monoclinic silicon arsenide, vacant Si site (Va_Si), Wyckoff site 4i, x = 0.37, y = 0, z = 0.59 | r2SCAN+rVV10 with HSE06 band edges (remark: further charges may be stable) | transition level above valence band (0/-1): 0.61 eV | transition level below conduction band (0/-1): 0.91 eV | transition level above valence band (-1/-2): 0.79 eV | transition level below conduction band (-1/-2): 0.73 eV
beta-silicon nitride (space group P63/m), vacancy-P pair (Va_Si–P_Si) | PBE0 (remark: the host may rearrange around P_Si–v_Si(+1); the host may rearrange around P_Si–v_Si(0); P_Si–v_Si can rearrange into a lower defect) | transition level above valence band (+1/0): 0.61 eV
Y2Mo3O12 (space group P-421m), interstitial Y | DD-RSH-CAM | transition level above valence band (+3/+2): 4.44 eV | transition level below conduction band (+3/+2): 2.61 eV | transition level above valence band (+2/+1): 5.08 eV | transition level below conduction band (+2/+1): 1.97 eV | transition level above valence band (+1/0): 5.34 eV | transition level below conduction band (+1/0): 1.71 eV
rhombohedral lithium niobite (space group R3m), N on the O site (N_O), position 3a, x/a = 0, y/b = 0, z/c = 0.59 | r2SCAN with HSE06 band edges | transition level above valence band (0/-1): 0.05 eV | transition level below conduction band (0/-1): 2.40 eV
orthorhombic GaCdON (space group Pca21), C on the O site (C_O) | r2SCAN with HSE06 band edges (remark: further charges may be stable) | transition level above valence band (+4/+2): 0.41 eV | transition level below conduction band (+4/+2): 1.24 eV | transition level above valence band (+2/-1): 1.53 eV | transition level below conduction band (+2/-1): 0.12 eV
rhombohedral AlZnPSe (space group R3m), vacant Se site (Va_Se) | HSE (remark: further charges may be stable) | transition level above valence band (+2/0): 1.21 eV | transition level below conduction band (+2/0): 1.70 eV | transition level above valence band (0/-2): 2.40 eV | transition level below conduction band (0/-2): 0.51 eV
zinc-blende Si0.5Ge0.5, H-C pair (H_i–C_Si), alloy in an ordered configuration | HSE (remark: C_Si–H_i(+1) can rearrange into a lower defect; C_Si–H_i can rearrange into a lower defect) | transition level above valence band (+1/0): 0.16 eV | transition level below conduction band (+1/0): 0.93 eV
LaCuOSe (space group P4/nmm), N on Se's site | HSE (remark: further charges may be stable) | transition level above valence band (0/-1): 0.80 eV | transition level below conduction band (0/-1): 1.91 eV
Sr3P6O6N8 (space group P-3), Mn on Sr's site, site 2d at 1/3 2/3 0.12 | HSE | transition level above valence band (0/-2): 4.61 eV | transition level below conduction band (0/-2): 1.40 eV | transition level above valence band (-2/-3): 5.66 eV | transition level below conduction band (-2/-3): 0.35 eV
SnGeO4 (space group Cmmm), Ge vacancy | HSE | transition level above valence band (-3/-4): 2.24 eV | transition level below conduction band (-3/-4): 0.72 eV
rhombohedral ordered In1.5Ga0.5O3 (space group R-3), O self-interstitial (O_i) | r2SCAN with HSE06 band edges | transition level above valence band (+1/0): 1.07 eV | transition level below conduction band (+1/0): 1.92 eV | transition level above valence band (0/-2): 2.89 eV | transition level below conduction band (0/-2): 0.11 eV
monoclinic Ba3P2Se8 (space group P21/c), Br on the Se site (Br_Se), reduced coordinates (0.12, 0.55, 0.15), position 4e | r2SCAN+rVV10 with HSE06 band edges | transition level above valence band (+1/0): 1.08 eV | transition level below conduction band (+1/0): 0.95 eV | transition level above valence band (0/-1): 1.19 eV | transition level below conduction band (0/-1): 0.84 eV